Simulation summary

Within BLYP, palladium (Pd) is found to have a spin moment of palladium of 0.34 Bohr magnetons.